DFT results

Y3NiGa2Al3 in P-62m by r²SCAN → field gradient Vzz (Ga) -7.98 ×10²¹ V/m², field gradient's asymmetry (Ga) 0.00, quadrupole coupling size (Ga) 33.0 MHz, highest NQR line (Ga) 16.5 MHz, field gradient Vzz (Al) -1.46 ×10²¹ V/m², field gradient's asymmetry (Al) 0.25
Ni3Zn2Ge in P-3m1 by r²SCAN → field gradient Vzz (Zn) -0.12 ×10²¹ V/m², field gradient's asymmetry (Zn) 0.00, quadrupole coupling size (Zn) 0.351 MHz, highest NQR line (Zn) 0.105 MHz, field gradient Vzz (Ge) 2.06 ×10²¹ V/m², field gradient's asymmetry (Ge) 0.00
NbCuZn in P21/m by r²SCAN → field gradient Vzz (Nb) 3.62 ×10²¹ V/m², field gradient's asymmetry (Nb) 0.28, quadrupole coupling size (Nb) 28.0 MHz, highest NQR line (Nb) 4.64 MHz, field gradient Vzz (Cu) 0.49 ×10²¹ V/m², field gradient's asymmetry (Cu) 0.12
Sc4CPSe2 in P2/m by r²SCAN → field gradient Vzz (C) -0.19 ×10²¹ V/m², field gradient's asymmetry (C) 0.13, field gradient Vzz (P) 0.41 ×10²¹ V/m², field gradient's asymmetry (P) 0.66
Au2CuAl in P4/mmm by r²SCAN → field gradient Vzz (Cu) -1.00 ×10²¹ V/m², field gradient's asymmetry (Cu) 0.00, quadrupole coupling size (Cu) 5.30 MHz, highest NQR line (Cu) 2.65 MHz, field gradient Vzz (Al) 0.48 ×10²¹ V/m², field gradient's asymmetry (Al) 0.00
Zr2TiInC in P4/mmm by r²SCAN → field gradient Vzz (Zr) -20.7 ×10²¹ V/m², field gradient's asymmetry (Zr) 0.02, quadrupole coupling size (Zr) 88.2 MHz, highest NQR line (Zr) 26.5 MHz, field gradient Vzz (Ti) -12.7 ×10²¹ V/m², field gradient's asymmetry (Ti) 0.00
AgInCr2O8·2H2O in P-1 by r²SCAN → field gradient Vzz (Ag) 8.77 ×10²¹ V/m², field gradient's asymmetry (Ag) 0.80, field gradient Vzz (In) 1.05 ×10²¹ V/m², field gradient's asymmetry (In) 0.91, quadrupole coupling size (In) 19.6 MHz, highest NQR line (In) 3.03 MHz
LaMg3Co8 in R3m by r²SCAN → field gradient Vzz (La) -4.98 ×10²¹ V/m², field gradient's asymmetry (La) 0.00, quadrupole coupling size (La) 24.8 MHz, highest NQR line (La) 5.31 MHz
Ba3CuAu in C2/m by r2SCAN+rVV10 → field gradient Vzz (Cu) -4.50 ×10²¹ V/m², field gradient's asymmetry (Cu) 0.74, quadrupole coupling size (Cu) 23.9 MHz, highest NQR line (Cu) 13.0 MHz
Gadox (Gd2O2S) by r²SCAN → field gradient Vzz (Gd) 1.44 ×10²¹ V/m², field gradient's asymmetry (Gd) 0.01, quadrupole coupling size (Gd) 44.3 MHz, highest NQR line (Gd) 22.1 MHz, field gradient Vzz (O) -1.41 ×10²¹ V/m², field gradient's asymmetry (O) 0.01
Zr4ZnAs in P4/mcc by r²SCAN → field gradient Vzz (Zr) 5.30 ×10²¹ V/m², field gradient's asymmetry (Zr) 0.27, quadrupole coupling size (Zr) 22.5 MHz, highest NQR line (Zr) 6.67 MHz, field gradient Vzz (Zn) 2.43 ×10²¹ V/m², field gradient's asymmetry (Zn) 0.00
Sc5Ge2Sb2 in Cmce by r²SCAN → field gradient Vzz (Ge) 5.60 ×10²¹ V/m², field gradient's asymmetry (Ge) 0.21, quadrupole coupling size (Ge) 26.5 MHz, highest NQR line (Ge) 4.40 MHz, field gradient Vzz (Sb) -4.10 ×10²¹ V/m², field gradient's asymmetry (Sb) 0.55
LaHfZrIr2 in I-4m2 by r²SCAN → field gradient Vzz (Zr) 9.41 ×10²¹ V/m², field gradient's asymmetry (Zr) 0.00, quadrupole coupling size (Zr) 40.0 MHz, highest NQR line (Zr) 12.0 MHz
K2CaInSb2 in Ibam by r2SCAN+rVV10 → field gradient Vzz (Sb) 23.2 ×10²¹ V/m², field gradient's asymmetry (Sb) 0.92, quadrupole coupling size (Sb) 304 MHz, highest NQR line (Sb) 81.5 MHz
Sr3Si2As4 in C2/c by r2SCAN+rVV10 → field gradient Vzz (Si) -2.79 ×10²¹ V/m², field gradient's asymmetry (Si) 0.61
Tl5ICl4 in C2/m by r2SCAN+rVV10 → field gradient Vzz (I) -4.81 ×10²¹ V/m², field gradient's asymmetry (I) 0.48, quadrupole coupling size (I) 80.1 MHz, highest NQR line (I) 23.1 MHz